{"formula": "ordered Sr0.5Ca0.5AgAs", "sg": "P-3m1, #164", "case": "(11-20) face, 11.1-Å-thick slab", "xc": "PBEsol", "work function φ [eV]": 3.78}
{"formula": "C10H16ClN2S4Sb", "sg": "P-1", "xc": "r²SCAN+rVV10", "⟨V_Bader⟩(N) [Å3]": 10.8, "⟨V_Bader⟩(H) [Å3]": 6.4, "⟨V_Bader⟩(Sb) [Å3]": 23.4, "⟨V_Bader⟩(C) [Å3]": 8.4, "⟨V_Bader⟩(S) [Å3]": 28.0, "⟨V_Bader⟩(Cl) [Å3]": 33.1}
{"formula": "orthorhombic AlInN2(010) [wurtzite (10-10)] on an ilmenite-type CaSnO3(0001) substrate", "xc": "r²SCAN+rVV10 with HSE06 band edges", "valence band discontinuity ΔEv (positive if higher in AlInN2) [eV]": 2.41, "conduction band discontinuity ΔEc (positive if higher in AlInN2) [eV]": 0.12}
{"formula": "CuCo2Ti2", "sg": "P4/mbm, #127", "xc": "LDA", "density of electronic states g(E) within roughly 0.2 eV on either side of the Fermi level [states/eV per atom]": 0.847}
{"formula": "CeNaSe2", "sg": "R-3m, #166", "xc": "r²SCAN+rVV10 shifted to the HSE06 gap", "static refractive index n(0)": 2.16, "high-frequency dielectric constant": 4.67, "n(589 nm)": 2.24, "double refraction at long wavelengths": 0.114, "birefringence at 589 nm": 0.135, "V-number": 19}
{"formula": "U2Rb2O7", "sg": "P2_1/c, #14", "case": "hole transport", "xc": "HSE06 with spin–orbit coupling", "thermopower S with 1e+18 carriers/cm³ at 300 K [μV K⁻¹]": 657, "thermopower S with 1e+19 carriers/cm³ at 300 K [μV K⁻¹]": 459, "thermopower S with 1e+20 carriers/cm³ at 300 K [μV K⁻¹]": 265, "thermopower S with 1e+21 carriers/cm³ at 300 K [μV K⁻¹]": 96}
{"formula": "RhMoP2", "sg": "P6_3/mmc, #194", "xc": "r²SCAN", "main component Vzz of the EFG tensor at P [×10²¹ V/m²]": 1.50, "asymmetry parameter of the electric field gradient at P": 0.00}
{"formula": "amorphous SnTiO4 on 4H-SiC", "xc": "r²SCAN", "remark": "a learned potential made the glass", "density of the insulating layer [g/cm3]": 4.488, "insulator's high-frequency relative permittivity ε∞": 4.007}
{"formula": "AlNaSbAs3", "sg": "Pnma, #62", "case": "temperature: 600, bands: hse06, carriers: electrons, doping: 19", "xc": "phonons at Γ and the response to a field (r²SCAN+rVV10)", "DC dielectric constant specified in the AMSET settings": 16.8, "effective polar optical phonon energy ħω_po [meV]": 16}
{"formula": "TiCr2Li3O6", "sg": "P-1, #2", "xc": "HSE06", "calculated VBM–CBM gap [eV]": 2.13}
{"formula": "P-6m2 WC(10-10) on P63/mmc Tb(10-10)", "xc": "r²SCAN+rVV10", "work of separation [J/m^2]": 4.17, "closest atomic contact across the interface [angstrom]": 2.43, "contact potential difference [eV]": 2.09}
{"formula": "CaGaAl", "sg": "Pnma", "xc": "r²SCAN", "reflectivity for light of wavelength 450 nm [%]": 62, "reflectivity for light of wavelength 550 nm [%]": 58, "reflectivity for light of wavelength 633 nm [%]": 54, "reflectivity for light of wavelength 650 nm [%]": 53}
{"formula": "Cr5AlSe8", "sg": "F-43m, #216", "case": "temp. 300 K", "xc": "r²SCAN", "median mean free path of heat-carrying phonons [nm]": 150, "median phonon group velocity (heat-carrying modes) [km/s]": 2.4, "median phonon scattering time for heat-carrying modes [ps]": 40}
{"formula": "glassy Al-Y-O-N (cation ratio Al:Y = 69:31, N/(N+O) = 0.3)", "xc": "r²SCAN+rVV10", "remark": "a learned potential made the glass", "density (d) [g/cm3]": 3.771, "Young's modulus E [GPa]": 138, "mean number of nearest neighbours around a cation": 4.68, "mean bond distance [angstrom]": 2.015, "ΔE_form [eV/atom]": -2.79}
{"formula": "Cu2C5NH4SCl", "sg": "Pc, #7", "case": "(010) face, top layer Cl, then Cu and Cu, from the bulk band edges", "xc": "r²SCAN", "surface IP [eV]": 5.15}
{"formula": "Cu2As4S3Cl2", "sg": "P2_1/m, #11", "xc": "r²SCAN+rVV10 shifted to the HSE06 gap", "calculated absorption onset relative to the band gap [eV]": 0.20, "direct absorption edge (α = 10 μm⁻¹) [eV]": 3.08, "direct absorption coefficient at 589 nm [per μm]": 0.00, "ideal PCE at 0.5 μm absorber thickness (direct transitions only) [%]": 7.0}
{"formula": "VB2O4", "sg": "C2/c, #15", "xc": "r²SCAN+U+rVV10", "shear modulus μ [GPa]": 134, "elastic modulus [GPa]": 331}
{"formula": "Nb3SnS6", "sg": "P6_322, #182", "case": "electron carriers", "xc": "HSE06 with spin–orbit coupling", "thermopower S with 1e+18 carriers/cm³ at 900 K [μV K⁻¹]": 33, "thermopower S with 1e+19 carriers/cm³ at 900 K [μV K⁻¹]": 33, "thermopower S with 1e+20 carriers/cm³ at 900 K [μV K⁻¹]": 34, "thermopower S with 1e+21 carriers/cm³ at 900 K [μV K⁻¹]": 42}
{"formula": "gamma-Ge3N4", "sg": "Fd-3m, #227", "xc": "revPBE+D3", "aggregate shear modulus [GPa]": 166, "isotropic Young's modulus [GPa]": 401, "aggregate Poisson's ratio": 0.206, "C11 [GPa]": 370, "C12 [GPa]": 156, "C13 [GPa]": 156, "observed": "shear modulus = 141 GPa (γ, spinel, nanoindentation)"}
{"formula": "Cs2AgTaS4", "sg": "Fddd", "case": "at 300 K", "xc": "r²SCAN+rVV10", "lattice thermal conductivity κL [W/(m·K)]": 0.47, "κL (isotopically pure) [W/(m·K)]": 0.47, "lattice thermal conductivity at a crystallite size of 100 nm [W/(m·K)]": 0.41, "thermal diffusivity of the lattice [mm²/s]": 0.39, "constant-volume volumetric heat capacity ρc_v [MJ/(m³ K)]": 1.21, "Cv-weighted anharmonic phonon linewidth as % of frequency": 6.3}
{"formula": "ordered Cd0.75Mg0.25S0.5Te0.5", "sg": "Pmm2, #25", "xc": "r²SCAN", "bulk modulus K [GPa]": 49}
{"formula": "Ge2MoO6", "sg": "C2/c", "case": "(110) surface, ending in Ge over 3 O, from the bulk band edges", "xc": "r²SCAN+U", "surface IP [eV]": 6.63}
{"formula": "VO", "sg": "Pmmn", "case": "gap: own, wavelength: 589, thickness: 500", "xc": "r²SCAN+U with independent particles and r²SCAN+U's gap", "polarization anisotropy of the absorption onset [eV]": 0.19, "linear absorption coefficient at a wavelength of 589 nm [per μm]": 0.00, "photovoltaic efficiency limit for an absorber thickness of 500 nm [%]": 4.6, "ion-clamped dielectric constant within the independent-particle approximation (IPA)": 5.81}
{"formula": "NiBaAtO6", "sg": "C2, #5", "case": "temp. 600 K", "xc": "r²SCAN+U", "κL along a [W/(m·K)]": 2.6, "lattice thermal conductivity along the b axis [W/(m·K)]": 2.4, "κL along c [W/(m·K)]": 1.6}
{"formula": "WV2P3", "sg": "Pmc2_1, #26", "xc": "r²SCAN", "main component Vzz of the EFG tensor at W [×10²¹ V/m²]": -7.03, "asymmetry parameter of the electric field gradient at W": 0.36}
{"formula": "glassy Ge–As–Te (33 at.% Ge, 17 at.% As and 50 at.% Te)", "xc": "r²SCAN+rVV10", "remark": "a learned potential made the glass; this method failed its lab check; its conductivities tend to be low", "thermal conductivity (Allen-Feldman, 600 K) [W/(m·K)]": 0.146}
{"formula": "Pa2AgLiO6", "sg": "R3, #146", "xc": "r²SCAN", "calculated VBM–CBM gap [eV]": 2.82}
{"formula": "RuNb2Ta", "sg": "F-43m, #216", "xc": "r²SCAN", "volume per atom [Å3/atom]": 16.6}
{"formula": "GaZn3Ag", "sg": "Cmcm, #63", "xc": "r²SCAN", "bulk modulus K [GPa]": 85}
{"formula": "Zn3CoNb2", "sg": "P6_3/mmc, #194", "xc": "r²SCAN", "mean net atomic charge of Nb from Bader analysis [e]": 0.75, "mean net atomic charge of Co from Bader analysis [e]": -0.52, "mean net atomic charge of Zn from Bader analysis [e]": -0.33}
{"formula": "ZnCu2Ni", "sg": "P4/mmm, #123", "xc": "r²SCAN", "modulus of the copper nuclear quadrupole coupling e²Qq/h [MHz]": 15.1, "highest pure quadrupole resonance frequency of copper [MHz]": 8.45, "main component Vzz of the EFG tensor at Zn [×10²¹ V/m²]": 1.93, "asymmetry parameter of the electric field gradient at Zn": 0.00, "modulus of the zinc nuclear quadrupole coupling e²Qq/h [MHz]": 5.70, "highest pure quadrupole resonance frequency of zinc [MHz]": 1.71}
{"formula": "Sn3S2Se", "sg": "Cmcm, #63", "xc": "optB88-vdW", "remark": "doubtful: it includes the strain energy of another functional's geometry", "formation energy [eV/atom]": -0.50}